Calculated properties

Calculations on Al4Ga4Zn [I4/mmm] with r2SCAN yield a ħω_p (intraband, unscreened) of 10.74 eV, a lowest principal unscreened plasma frequency of 10.52 eV, an energy of the lowest-lying plasmon of 14.61 eV, a plasmonic quality factor −ε1/ε2 at 633 nm of 2.7, a solar absorptance of an opaque sample of 8 % and a T_lum (film thickness 10 nm) of 8 %.
Calculations on Ni4Ga3 [R-3] with r2SCAN yield a ħω_p (intraband, unscreened) of 4.94 eV, a lowest principal unscreened plasma frequency of 4.52 eV, an energy of the lowest-lying plasmon of 17.29 eV, a plasmonic quality factor −ε1/ε2 at 633 nm of 0.36, a solar absorptance of an opaque sample of 39 % and a T_lum (film thickness 10 nm) of 40 %.
Calculations on SrCuGaSi2 [I-4m2] with r2SCAN yield a ħω_p (intraband, unscreened) of 3.78 eV, a lowest principal unscreened plasma frequency of 3.18 eV, an energy of the lowest-lying plasmon of 14.24 eV, a solar absorptance of an opaque sample of 46 %, a T_lum (film thickness 10 nm) of 19 % and a width of the hyperbolic region of 0.05 eV.
With r2SCAN, we obtain for Ga2ZnPd2Y [P-3m1] a ħω_p (intraband, unscreened) of 5.49 eV, a lowest principal unscreened plasma frequency of 4.34 eV, an energy of the lowest-lying plasmon of 13.99 eV, a plasmonic quality factor −ε1/ε2 at 633 nm of 0.74, a solar absorptance of an opaque sample of 34 % and a T_lum (film thickness 10 nm) of 37 %.
Calculations on Ga3In2Ca3 [Cmcm] with r2SCAN yield a ħω_p (intraband, unscreened) of 2.80 eV, a lowest principal unscreened plasma frequency of 2.27 eV, an energy of the lowest-lying plasmon of 12.23 eV, a solar absorptance of an opaque sample of 42 %, a T_lum (film thickness 10 nm) of 18 % and a width of the hyperbolic region of 0.00 eV.
With r2SCAN, we obtain for Ca2Au3Ga4Bi [P-4m2] a ħω_p (intraband, unscreened) of 4.56 eV, a lowest principal unscreened plasma frequency of 3.37 eV, an energy of the lowest-lying plasmon of 12.43 eV, a plasmonic quality factor −ε1/ε2 at 633 nm of 0.42, a solar absorptance of an opaque sample of 35 % and a T_lum (film thickness 10 nm) of 25 %.
Calculations on CrMo2Nb [F-43m] with r2SCAN yield a ħω_p (intraband, unscreened) of 5.83 eV, an energy of the lowest-lying plasmon of 11.04 eV, a plasmonic quality factor −ε1/ε2 at 633 nm of 0.11, a solar absorptance of an opaque sample of 35 %, a T_lum (film thickness 10 nm) of 13 % and a mean interband ε″ (800–2500 nm) of 47.
Calculations on Zr8NiCu3 [P4/mmm] with r2SCAN yield a ħω_p (intraband, unscreened) of 3.61 eV, a lowest principal unscreened plasma frequency of 3.04 eV, an energy of the lowest-lying plasmon of 15.72 eV, a plasmonic quality factor −ε1/ε2 at 633 nm of 0.08, a solar absorptance of an opaque sample of 38 % and a T_lum (film thickness 10 nm) of 18 %.
Calculations on AlZnAuCu [F-43m] with r2SCAN yield a ħω_p (intraband, unscreened) of 8.34 eV, an energy of the lowest-lying plasmon of 14.43 eV, a plasmonic quality factor −ε1/ε2 at 633 nm of 0.27, a solar absorptance of an opaque sample of 28 %, a T_lum (film thickness 10 nm) of 17 % and a mean interband ε″ (800–2500 nm) of 8.9.
With r2SCAN, we obtain for Y4C2F [Imma] a ħω_p (intraband, unscreened) of 2.86 eV, a lowest principal unscreened plasma frequency of 2.56 eV, an energy of the lowest-lying plasmon of 12.63 eV, a solar absorptance of an opaque sample of 66 %, a T_lum (film thickness 10 nm) of 52 % and a width of the hyperbolic region of 0.00 eV.
With r2SCAN, we obtain for Ag5Ba6 [Immm] a ħω_p (intraband, unscreened) of 3.10 eV, a lowest principal unscreened plasma frequency of 2.83 eV, an energy of the lowest-lying plasmon of 1.97 eV, a transparency bandwidth above the plasmon resonance of 0.00 eV, a solar absorptance of an opaque sample of 48 % and a T_lum (film thickness 10 nm) of 55 %.
Calculations on Y5La3S8 [R-3m] with r2SCAN yield a ħω_p (intraband, unscreened) of 5.59 eV, a lowest principal unscreened plasma frequency of 5.52 eV, an energy of the lowest-lying plasmon of 2.99 eV, a transparency bandwidth above the plasmon resonance of 0.00 eV, a plasmonic quality factor −ε1/ε2 at 633 nm of 2.1 and a solar absorptance of an opaque sample of 28 %.
With r2SCAN, we obtain for Ca4BaGe3 [P4/mmm] a ħω_p (intraband, unscreened) of 1.39 eV, a lowest principal unscreened plasma frequency of 0.90 eV, an energy of the lowest-lying plasmon of 11.31 eV, a solar absorptance of an opaque sample of 63 %, a T_lum (film thickness 10 nm) of 35 % and a width of the hyperbolic region of 0.00 eV.
With r²SCAN+rVV10, we obtain for ScY2LaSb4 [P2/m] a ħω_p (intraband, unscreened) of 1.91 eV, a lowest principal unscreened plasma frequency of 1.85 eV, an energy of the lowest-lying plasmon of 14.61 eV, a solar absorptance of an opaque sample of 59 %, a T_lum (film thickness 10 nm) of 34 % and a width of the hyperbolic region of 0.00 eV.
Calculations on Co4TiSc3 [P4/mmm] with r2SCAN yield a ħω_p (intraband, unscreened) of 4.27 eV, a lowest principal unscreened plasma frequency of 4.10 eV, an energy of the lowest-lying plasmon of 14.18 eV, a solar absorptance of an opaque sample of 49 %, a T_lum (film thickness 10 nm) of 21 % and a width of the hyperbolic region of 0.00 eV.
With r2SCAN, we obtain for Cu4PdCa2As3 [P-4m2] a ħω_p (intraband, unscreened) of 3.41 eV, a lowest principal unscreened plasma frequency of 1.69 eV, an energy of the lowest-lying plasmon of 14.62 eV, a solar absorptance of an opaque sample of 51 %, a T_lum (film thickness 10 nm) of 30 % and a width of the hyperbolic region of 0.05 eV.
Calculations on SrNiGa6 [P4/mmm] with r2SCAN yield a ħω_p (intraband, unscreened) of 5.54 eV, a lowest principal unscreened plasma frequency of 3.98 eV, an energy of the lowest-lying plasmon of 13.93 eV, a plasmonic quality factor −ε1/ε2 at 633 nm of 0.06, a solar absorptance of an opaque sample of 37 % and a T_lum (film thickness 10 nm) of 23 %.
With r2SCAN, we obtain for FeZn3 [P63/mmc] a ħω_p (intraband, unscreened) of 3.22 eV, a lowest principal unscreened plasma frequency of 2.71 eV, an energy of the lowest-lying plasmon of 14.34 eV, a solar absorptance of an opaque sample of 40 %, a T_lum (film thickness 10 nm) of 21 % and a width of the hyperbolic region of 0.00 eV.
With r²SCAN+rVV10, we obtain for CuY3Te2 [C2/m] a ħω_p (intraband, unscreened) of 2.31 eV, a lowest principal unscreened plasma frequency of 1.79 eV, an energy of the lowest-lying plasmon of 14.63 eV, a solar absorptance of an opaque sample of 56 %, a T_lum (film thickness 10 nm) of 57 % and a width of the hyperbolic region of 0.00 eV.
Calculations on ZnTi [P4/mmm] with r2SCAN yield a ħω_p (intraband, unscreened) of 4.73 eV, a lowest principal unscreened plasma frequency of 3.76 eV, an energy of the lowest-lying plasmon of 15.12 eV, a solar absorptance of an opaque sample of 44 %, a T_lum (film thickness 10 nm) of 26 % and a width of the hyperbolic region of 0.00 eV.
Calculations on Pt2Pd3Sc4 [C2/m] with r2SCAN yield a ħω_p (intraband, unscreened) of 3.81 eV, a lowest principal unscreened plasma frequency of 3.44 eV, an energy of the lowest-lying plasmon of 11.47 eV, a plasmonic quality factor −ε1/ε2 at 633 nm of 0.18, a solar absorptance of an opaque sample of 44 % and a T_lum (film thickness 10 nm) of 37 %.
With r2SCAN, we obtain for Al3Au6La [P1] a ħω_p (intraband, unscreened) of 3.91 eV, a lowest principal unscreened plasma frequency of 3.25 eV, an energy of the lowest-lying plasmon of 11.22 eV, a plasmonic quality factor −ε1/ε2 at 633 nm of 0.39, a solar absorptance of an opaque sample of 37 % and a T_lum (film thickness 10 nm) of 24 %.
Calculations on Sc2NiAl8 [P4/mmm] with r2SCAN yield a ħω_p (intraband, unscreened) of 4.86 eV, a lowest principal unscreened plasma frequency of 3.04 eV, an energy of the lowest-lying plasmon of 15.96 eV, a solar absorptance of an opaque sample of 42 %, a T_lum (film thickness 10 nm) of 15 % and a width of the hyperbolic region of 0.00 eV.
With r²SCAN+rVV10, we obtain for Bi3PtSr [Pmn2_1] a ħω_p (intraband, unscreened) of 3.55 eV, a lowest principal unscreened plasma frequency of 3.29 eV, an energy of the lowest-lying plasmon of 11.51 eV, a solar absorptance of an opaque sample of 44 %, a T_lum (film thickness 10 nm) of 26 % and a width of the hyperbolic region of 0.00 eV.